First-principles data

[TPSS] CdHgSTe (space group R3m): volume of the conventional unit cell (hexagonal axes) = 377.3 Å³, number of atoms in the cell = 12
[PBE] Al2SnWO8 (space group Cm): volume of the conventional unit cell = 293.2 Å³, number of atoms in the cell = 24, volume per atom = 12.22 Å³
[r2SCAN] ZnGaAsS (space group R3m): cell volume (hexagonal axes) = 255.4 Å³, number of formula units Z = 3
[LDA] MgIrLi2 (space group P4/mmm): unit cell volume (4 atoms) = 55.82 Å³
[CHGNet 0.3.0 (machine-learned potential)] Ba2MgInZn2Ga4 (space group C222): unit-cell volume (Z = 2) = 491.4 Å³, volume per atom = 24.57 Å³
[PET-OMAD-S (machine-learned potential)] Mg3PBr3 (space group Pm-3m): volume of the unit cell = 156.8 Å³, number of atoms in the cell = 7
[PBEsol] GeSi9 (space group R3m): unit-cell volume (hexagonal axes, 30 atoms) = 608.5 Å³
[r2SCAN+rVV10] PbPr2I2 (space group R-3m): volume of the unit cell (hexagonal axes) = 582.2 Å³, number of atoms in the cell = 15
[Stillinger-Weber (force field)] Zn3Hg3Se4Te2 (space group Cm): cell volume V (Z = 2) = 651.8 Å³
[HSE06] MgCd3S2Te2 (space group Amm2): unit cell volume (16 atoms) = 472.3 Å³
[r2SCAN] SrCaPBr (space group R3m): unit-cell volume (hexagonal axes, 12 atoms) = 354.8 Å³
[HSE06] PbCd3S3Se (space group R3m): cell volume (hexagonal axes, 24 atoms) = 688.3 Å³